ordered CsMg0.5Cd0.5Br3 (110) surface [Fm-3m, #225]
functional: r2SCAN+rVV10
surface formation energy: 0.4 J/m^2